Simulation summary

compound, space group, method, result
C5H7Cl4N2Sb, #14, r2SCAN+rVV10, N 2p orbital occupancy per atom 3.8; occupied N 2p band center relative to the valence band maximum -5.99 eV; H 1s orbital occupancy per atom 0.6; occupied H 1s band center relative to the valence band maximum -6.59 eV; Cl 3p orbital occupancy per atom 5.5; occupied Cl 3p band center relative to the valence band maximum -2.01 eV
KCeSiS4, #4, r2SCAN+rVV10, S 3p orbital occupancy per atom 4.7; occupied S 3p band center relative to the valence band maximum -3.28 eV
ScRh2Sb, P4/mmm, DFT (r2SCAN), Sc 3d orbital occupancy per atom 1.8; DOS-weighted average of E − E_F over occupied Sc 3d states -3.16 eV; Rh 4d orbital occupancy per atom 8.4; DOS-weighted average of E − E_F over occupied Rh 4d states -2.93 eV; Sb 5s orbital occupancy per atom 1.5; DOS-weighted average of E − E_F over occupied Sb 5s states -10.74 eV
Pt8Cu2In, #12, DFT (r2SCAN), In 5p orbital occupancy per atom 2.2; DOS-weighted average of E − E_F over occupied In 5p states -4.78 eV
TiV2Mo3B4, #38, DFT (r2SCAN), Ti 3d orbital occupancy per atom 2.9; DOS-weighted average of E − E_F over occupied Ti 3d states -2.43 eV; V 3d orbital occupancy per atom 3.8; DOS-weighted average of E − E_F over occupied V 3d states -2.24 eV; Mo 4d orbital occupancy per atom 5.2; DOS-weighted average of E − E_F over occupied Mo 4d states -3.47 eV
Ba2Sr3Bi3, P63/mcm, r2SCAN+rVV10, Ba 5p orbital occupancy per atom 6.0; DOS-weighted average of E − E_F over occupied Ba 5p states -14.53 eV; Bi 6s orbital occupancy per atom 1.8; DOS-weighted average of E − E_F over occupied Bi 6s states -10.62 eV; Bi 6p orbital occupancy per atom 4.9; DOS-weighted average of E − E_F over occupied Bi 6p states -2.12 eV
PbY2O2, #139, DFT (r2SCAN), Pb 6s orbital occupancy per atom 1.7; DOS-weighted average of E − E_F over occupied Pb 6s states -8.08 eV; Pb 6p orbital occupancy per atom 2.9; DOS-weighted average of E − E_F over occupied Pb 6p states -1.19 eV; Y 4d orbital occupancy per atom 1.4; DOS-weighted average of E − E_F over occupied Y 4d states -4.16 eV
Ti4ON, #109, DFT (r2SCAN), Ti 3d orbital occupancy per atom 2.8; DOS-weighted average of E − E_F over occupied Ti 3d states -2.06 eV; O 2p orbital occupancy per atom 4.9; DOS-weighted average of E − E_F over occupied O 2p states -7.85 eV; N 2p orbital occupancy per atom 4.1; DOS-weighted average of E − E_F over occupied N 2p states -5.57 eV
La2VN3, Immm, DFT (r2SCAN), La 5d orbital occupancy per atom 1.5; DOS-weighted average of E − E_F over occupied La 5d states -2.76 eV; La 4f orbital occupancy per atom 0.2; DOS-weighted average of E − E_F over occupied La 4f states -2.09 eV; V 3d orbital occupancy per atom 3.2; DOS-weighted average of E − E_F over occupied V 3d states -2.66 eV
C36H28Fe3N10S2, #2, r2SCAN+rVV10, H 1s orbital occupancy per atom 0.7; occupied H 1s band center relative to the valence band maximum -7.31 eV; S 3p orbital occupancy per atom 4.3; occupied S 3p band center relative to the valence band maximum -2.57 eV
Zr3Fe2, #123, DFT (r2SCAN), Zr 4d orbital occupancy per atom 3.2; DOS-weighted average of E − E_F over occupied Zr 4d states -1.79 eV; Fe 3d orbital occupancy per atom 6.9; DOS-weighted average of E − E_F over occupied Fe 3d states -1.59 eV
BaAg2Ga6, #71, DFT (r2SCAN), Ga 4p orbital occupancy per atom 2.3; DOS-weighted average of E − E_F over occupied Ga 4p states -3.17 eV
Y3Au7Al4, #12, DFT (r2SCAN), Y 4d orbital occupancy per atom 2.1; DOS-weighted average of E − E_F over occupied Y 4d states -2.74 eV; Au 5d orbital occupancy per atom 9.6; DOS-weighted average of E − E_F over occupied Au 5d states -5.29 eV; Al 3p orbital occupancy per atom 2.5; DOS-weighted average of E − E_F over occupied Al 3p states -3.35 eV
CaMgF4, P4/nbm, DFT (r2SCAN), F 2p orbital occupancy per atom 5.8; occupied F 2p band center relative to the valence band maximum -1.21 eV
Li8IrO6, #148, DFT (r2SCAN), Ir 5d orbital occupancy per atom 6.8; occupied Ir 5d band center relative to the valence band maximum -3.43 eV; O 2p orbital occupancy per atom 5.3; occupied O 2p band center relative to the valence band maximum -3.57 eV
Cs4La3PaS8, #166, r2SCAN+rVV10, Pa 5f orbital occupancy per atom 1.9; DOS-weighted average of E − E_F over occupied Pa 5f states -1.57 eV; S 3p orbital occupancy per atom 4.8; DOS-weighted average of E − E_F over occupied S 3p states -3.97 eV
ZrTa2Mo, #71, DFT (r2SCAN), Zr 4d orbital occupancy per atom 3.0; DOS-weighted average of E − E_F over occupied Zr 4d states -1.75 eV; Ta 5d orbital occupancy per atom 4.0; DOS-weighted average of E − E_F over occupied Ta 5d states -1.75 eV; Mo 4d orbital occupancy per atom 5.4; DOS-weighted average of E − E_F over occupied Mo 4d states -1.77 eV
LaScNi2P2, #164, DFT (r2SCAN), La 5d orbital occupancy per atom 2.2; La 4f orbital occupancy per atom 0.2; DOS-weighted average of E − E_F over occupied La 4f states -2.05 eV; Sc 3d orbital occupancy per atom 1.9; DOS-weighted average of E − E_F over occupied Sc 3d states -2.76 eV; Ni 3d orbital occupancy per atom 8.9
AgInSe2, #160, r2SCAN+rVV10, Ag 4d orbital occupancy per atom 9.8; DOS-weighted average of E − E_F over occupied Ag 4d states -3.89 eV; In 5s orbital occupancy per atom 1.1; DOS-weighted average of E − E_F over occupied In 5s states -6.81 eV; In 5p orbital occupancy per atom 1.5; Se 4p orbital occupancy per atom 4.6
BOF, #8, r2SCAN+rVV10, B 2p orbital occupancy per atom 1.0; occupied B 2p band center relative to the valence band maximum -4.20 eV; O 2p orbital occupancy per atom 4.9; occupied O 2p band center relative to the valence band maximum -2.33 eV; F 2p orbital occupancy per atom 5.5; occupied F 2p band center relative to the valence band maximum -3.00 eV
Sc4Ni2Pd, #166, DFT (r2SCAN), Sc 3d orbital occupancy per atom 1.9; DOS-weighted average of E − E_F over occupied Sc 3d states -1.92 eV; Ni 3d orbital occupancy per atom 8.9; DOS-weighted average of E − E_F over occupied Ni 3d states -2.21 eV; Pd 4d orbital occupancy per atom 9.2; DOS-weighted average of E − E_F over occupied Pd 4d states -4.03 eV
Mn3Ir4Ga, #47, DFT (r2SCAN), Mn 3d orbital occupancy per atom 5.5; DOS-weighted average of E − E_F over occupied Mn 3d states -2.93 eV; Ir 5d orbital occupancy per atom 8.1; DOS-weighted average of E − E_F over occupied Ir 5d states -3.19 eV; Ga 4s orbital occupancy per atom 1.1; DOS-weighted average of E − E_F over occupied Ga 4s states -8.08 eV
Au6Zn12Sn, R-3m, DFT (r2SCAN), Sn 5p orbital occupancy per atom 3.2; DOS-weighted average of E − E_F over occupied Sn 5p states -3.00 eV
mullite-type Bi2Al4O9, -, DFT (r2SCAN), O 2p orbital occupancy per atom 5.1; occupied O 2p band center relative to the valence band maximum -2.64 eV
Fr2TlAgI6, #225, r2SCAN+rVV10, Tl 6s orbital occupancy per atom 1.4; DOS-weighted average of E − E_F over occupied Tl 6s states -5.66 eV; Tl 6p orbital occupancy per atom 1.5; Ag 4d orbital occupancy per atom 9.8; DOS-weighted average of E − E_F over occupied Ag 4d states -3.68 eV; I 5p orbital occupancy per atom 5.4
CaLaRh, #166, r2SCAN+rVV10, La 5d orbital occupancy per atom 2.2; DOS-weighted average of E − E_F over occupied La 5d states -2.08 eV; La 4f orbital occupancy per atom 0.2; DOS-weighted average of E − E_F over occupied La 4f states -2.31 eV; Rh 4d orbital occupancy per atom 8.6; DOS-weighted average of E − E_F over occupied Rh 4d states -2.53 eV
LaYCo4B4, #123, DFT (r2SCAN), La 5d orbital occupancy per atom 2.1; DOS-weighted average of E − E_F over occupied La 5d states -2.90 eV; La 4f orbital occupancy per atom 0.2; DOS-weighted average of E − E_F over occupied La 4f states -2.05 eV; Y 4d orbital occupancy per atom 2.0; DOS-weighted average of E − E_F over occupied Y 4d states -3.29 eV
CsErP2O7, #14, DFT (r2SCAN), O 2p orbital occupancy per atom 5.0; occupied O 2p band center relative to the valence band maximum -2.55 eV
La2Ru2Sn2N, #12, DFT (r2SCAN), Sn 5s orbital occupancy per atom 1.3; DOS-weighted average of E − E_F over occupied Sn 5s states -7.79 eV; Sn 5p orbital occupancy per atom 2.7; DOS-weighted average of E − E_F over occupied Sn 5p states -2.70 eV; N 2p orbital occupancy per atom 3.8; DOS-weighted average of E − E_F over occupied N 2p states -5.56 eV
Al2RhC4O4Cl7, P-1, r2SCAN+rVV10, Al 3p orbital occupancy per atom 0.8; occupied Al 3p band center relative to the valence band maximum -3.22 eV; Rh 4d orbital occupancy per atom 8.0; occupied Rh 4d band center relative to the valence band maximum -2.43 eV; C 2p orbital occupancy per atom 2.0; occupied C 2p band center relative to the valence band maximum -6.34 eV
Y2Ag3BiS6, #12, DFT (r2SCAN), S 3p orbital occupancy per atom 4.8; occupied S 3p band center relative to the valence band maximum -2.91 eV
Y2HfRh5B2, P4/mbm, DFT (r2SCAN), B 2p orbital occupancy per atom 2.4; DOS-weighted average of E − E_F over occupied B 2p states -4.24 eV